r2SCAN with HSE06 band edges gives interstitial Cu in Cu2SiS3 [Cmc21] a transition level ε(+1/-1) measured from the VBM of 1.55 eV and a transition level ε(+1/-1) measured down from the CBM of 0.84 eV.